Computed values

Sr4ZrN4 (P-1) / r2SCAN+rVV10 / net magnetic moment: 0.00 μB/formula unit
TiTaAlC (P-3m1) / DFT-r2SCAN / net magnetic moment: 0.00 μB/formula unit